DFT results

TaZrCr2O8 (Cmmm)
functional: r2SCAN
convex hull distance ΔE_hull: 69 meV per atom
cohesive energy: 6.44 eV atom⁻¹
total density of states (TDOS) at E_F: 0.27 per eV per atom
band value of the electronic specific heat coefficient: 7.7 mJ/(mol K²)
density: 6.35 g/cm3
spin-orbit-corrected formation energy per atom: -2.828 eV atom⁻¹

Nb7Zr (R-3m)
functional: r2SCAN
convex hull distance ΔE_hull: 46 meV per atom
cohesive energy: 6.29 eV atom⁻¹
total density of states (TDOS) at E_F: 1.56 per eV per atom
band value of the electronic specific heat coefficient: 29.52 mJ/(mol K²)
density: 8.29 g/cm3

CoZrP amorphous alloy (atomic ratio Co:Zr:P = 76:7:17)
functional: r2SCAN
remark: a learned potential made the glass
vibrational entropy at 300 K: 3.43 k_B per atom
energy of zero-point motion: 39.4 meV per atom

CaCuFeP2 (I-4m2)
functional: PBEsol+DMFT
remark: not the ground state
electronic specific heat coefficient: 35.885 mJ/(mol K²)

AlNb6Te (Pm-3)
functional: r2SCAN
50 K vibrational entropy: 18.4 J/(mol K)
100 K vibrational entropy: 78.4 J/(mol K)
200 K vibrational entropy: 184.8 J/(mol K)
298 K vibrational entropy: 257.6 J/(mol K)
600 K vibrational entropy: 392.8 J/(mol K)
1000 K vibrational entropy: 493.6 J/(mol K)

Co3Ir3Mo2 (Pm)
functional: PBEsol+DMFT
electronic specific heat coefficient: 29.600 mJ/(mol K²)

Ta3In2Se6 (P-6m2)
functional: r²SCAN+rVV10
convex hull distance ΔE_hull: 17 meV per atom
cohesive energy: 5.01 eV atom⁻¹
total density of states (TDOS) at E_F: 0.29 per eV per atom
band value of the electronic specific heat coefficient: 7.5 mJ/(mol K²)
density: 8.35 g/cm3
spin-orbit-corrected formation energy per atom: -0.779 eV atom⁻¹

Zn3Mo (Pmm2)
functional: PBEsol+DMFT
electronic specific heat coefficient: 4.132 mJ/(mol K²)

Na3BO3 (trisodium borate) (P21/c)
functional: r2SCAN
heat capacity at 50 K and constant volume: 20.3 J/(mol K)
heat capacity at 100 K and constant volume: 63.0 J/(mol K)
heat capacity at 200 K and constant volume: 107.8 J/(mol K)
heat capacity at 298 K and constant volume: 128.8 J/(mol K)
heat capacity at 600 K and constant volume: 156.1 J/(mol K)
heat capacity at 1000 K and constant volume: 166.6 J/(mol K)

AuSrO2 (C2/m)
functional: PET-OMAD-S (machine-learned potential)
lowest q = 0 optical phonon frequency ν_opt (minus sign if imaginary): 52.74 1/cm
linear CTE α_avg (300 K): 11.35 ×10⁻⁶ K⁻¹
Grüneisen γ(300 K): 1.310
C_p at 300 K: 86.24 J/(mol K)
standard entropy at 298.15 K: 114.96 J/(mol K)

cubic Laves phase Mg2La
functional: r2SCAN
convex hull distance ΔE_hull: 0.0 meV per atom
cohesive energy: 2.60 eV atom⁻¹
total density of states (TDOS) at E_F: 0.74 per eV per atom
band value of the electronic specific heat coefficient: 5.22 mJ/(mol K²)
density: 3.67 g/cm3
experiment: Sommerfeld coefficient = 12.69 mJ/(mol K²), density = 3.677 g/cm³

W5Rh6Pt (Immm)
functional: r2SCAN
convex hull distance ΔE_hull: 66 meV per atom
cohesive energy: 6.69 eV atom⁻¹
total density of states (TDOS) at E_F: 0.54 per eV per atom
band value of the electronic specific heat coefficient: 15.2 mJ/(mol K²)
density: 16.42 g/cm3
spin-orbit-corrected formation energy per atom: -0.164 eV atom⁻¹

Pt2MgScBa (I-4m2)
functional: r2SCAN
convex hull distance ΔE_hull: 42 meV per atom
cohesive energy: 4.76 eV atom⁻¹
total density of states (TDOS) at E_F: 0.44 per eV per atom
band value of the electronic specific heat coefficient: 5.25 mJ/(mol K²)
density: 8.44 g/cm3
spin-orbit-corrected formation energy per atom: -0.909 eV atom⁻¹

Sr6Sb2ON (Fm-3m)
functional: r²SCAN+rVV10
convex hull distance ΔE_hull: 35 meV per atom
cohesive energy: 3.99 eV atom⁻¹
total density of states (TDOS) at E_F: 0.22 per eV per atom
band value of the electronic specific heat coefficient: 5.2 mJ/(mol K²)
density: 4.96 g/cm3
spin-orbit-corrected formation energy per atom: -1.499 eV atom⁻¹

Rh5TiY4 (P4/mmm)
functional: r2SCAN
convex hull distance ΔE_hull: 44 meV per atom
cohesive energy: 5.65 eV atom⁻¹
total density of states (TDOS) at E_F: 0.54 per eV per atom
band value of the electronic specific heat coefficient: 12.7 mJ/(mol K²)
density: 8.08 g/cm3

YbMg2Bi2 (P-3m1)
functional: r²SCAN+rVV10
convex hull distance ΔE_hull: 0.0 meV per atom
cohesive energy: 2.84 eV atom⁻¹
total density of states (TDOS) at E_F: 0.09 per eV per atom
band value of the electronic specific heat coefficient: 1.05 mJ/(mol K²)
density: 7.27 g/cm3
spin-orbit-corrected formation energy per atom: -0.604 eV atom⁻¹